First-principles data

| Formula | Symmetry | Case | Method | Remark | Result |
|---|---|---|---|---|---|
| CaGa2O4 | P2_1/c, No. 14 | Pm_Ca defect, site 4e at 0.46 0.24 0.15 | r²SCAN with HSE06 band edges | further charges may be stable; 4f levels left out | (1+/0) defect level above the top of the valence band 4.83 eV; (1+/0) defect level below the bottom of the conduction band 0.05 eV |
| ScZrV2O6 | R3 | - | DFT (r2SCAN) | - | magnetization M 0.00 Bohr magnetons per atom |